DFT results

r²SCAN+rVV10 predicts that C18H18N6O12 (space group P-1) has an energy above the hull (EAH) of 423 meV/atom, an atomisation energy per atom of 4.79 eV atom⁻¹ and a D_calc of 1.62 g/cc.
r²SCAN gives Cu2F5 (space group C2/c) an energy above the hull (EAH) of 6 meV/atom, an atomisation energy per atom of 3.47 eV atom⁻¹ and a D_calc of 4.76 g/cc.
r²SCAN+rVV10 predicts that LiCe2Br6 (space group C2/m) has an energy above the hull (EAH) of 65 meV/atom, an atomisation energy per atom of 4.10 eV atom⁻¹ and a D_calc of 4.59 g/cc.
r²SCAN+rVV10 gives Mn2TiS6 (space group C2/m) an energy above the hull (EAH) of 14 meV/atom, an atomisation energy per atom of 4.39 eV atom⁻¹ and a D_calc of 3.41 g/cc.
r²SCAN predicts that NdYCrN4 (space group P21/m) (remark: 4f levels left out) has an energy above the hull (EAH) of 40 meV/atom and a D_calc of 5.78 g/cc.
r²SCAN+rVV10 predicts that Sn7TeBr12 (space group R-3) has an energy above the hull (EAH) of 63 meV/atom, an atomisation energy per atom of 2.94 eV atom⁻¹, a D_calc of 4.36 g/cc and a formation energy E_f calculated with spin–orbit coupling (SOC) of -0.702 eV atom⁻¹.
r²SCAN gives Cs2Li3GaS4 (space group Ibam) an energy above the hull (EAH) of 0.0 meV/atom, an atomisation energy per atom of 3.53 eV atom⁻¹ and a D_calc of 3.38 g/cc.
r²SCAN+rVV10 gives Ag3PaCl8 (space group C222) an energy above the hull (EAH) of 54 meV/atom, an atomisation energy per atom of 3.61 eV atom⁻¹, a D_calc of 4.37 g/cc and a formation energy E_f calculated with spin–orbit coupling (SOC) of -1.378 eV atom⁻¹.
r²SCAN+U gives RaMnO2 (space group P3_121) an energy above the hull (EAH) of 0.0 meV/atom, a D_calc of 7.04 g/cc and a formation energy E_f calculated with spin–orbit coupling (SOC) of -2.366 eV atom⁻¹.
r²SCAN+U+rVV10 predicts that C10H18MnN4O10 (space group C2/m) has an energy above the hull (EAH) of 186 meV/atom and a D_calc of 1.81 g/cc.
r²SCAN+U gives Sr2TaMoO6 (space group Fm-3m) an energy above the hull (EAH) of 22 meV/atom, a D_calc of 6.85 g/cc and a formation energy E_f calculated with spin–orbit coupling (SOC) of -3.076 eV atom⁻¹.
r²SCAN+rVV10 predicts that C13H11Cl2NO4 (space group P-1) has an energy above the hull (EAH) of 276 meV/atom, an atomisation energy per atom of 4.96 eV atom⁻¹ and a D_calc of 1.66 g/cc.